First-principles data

- NaZnSeH (#166): DFT-PBEsol theoretical minimum direct band gap 2.045 eV
- Na2TaNbO6 (Imm2): hybrid DFT (HSE06) theoretical minimum direct band gap 3.607 eV
- strontium dialuminate (#15), uniaxial strain ε = +1% along [010]: optB86b-vdW theoretical minimum direct band gap 3.794 eV [measured: SrAl4O7 (C2/c): optical gap = 5.11 eV (powder, doped with 15% Dy3+, combustion synthesis, UV absorption)]
- SnSiS4 (I-4): mTASK theoretical minimum direct band gap 3.484 eV
- Pb3MgSe2Te2 (#160), cell parameters taken from Pb3CdSe2Te2: B3LYP theoretical minimum direct band gap 1.496 eV
- MgAg2SnSe4 (#82): MN15 theoretical minimum direct band gap 2.542 eV
- In2AlAsSb2 (#119), +4.5% isotropic strain within the (001) plane: TPSSh (remark: doubtful: the gap is so narrow that the bands may be crossed or inverted) theoretical minimum direct band gap 0.079 eV
- wurtzite ZnSe (P63mc), -1.5% uniaxial strain along [1-100]: DFT-PBEsol theoretical minimum direct band gap 1.237 eV [measured: unstrained ZnSe (wurtzite, P63mc): band gap = 2.8 eV (300 K, direct)]
- (110)-oriented Fr2PdH6 surface (#225), thickness t = 9.6 Å: hybrid DFT (HSE06) theoretical minimum direct band gap 4.337 eV
- NaBiZr2O6 (Imm2): SCAN+rVV10 theoretical minimum direct band gap 3.540 eV
- RbO3Br (#160): PBEsol+D3(BJ) theoretical minimum direct band gap 3.843 eV
- Sr2RuH6 (#225), +1% isotropic strain within the (001) plane: DFT (LDA) theoretical minimum direct band gap 2.172 eV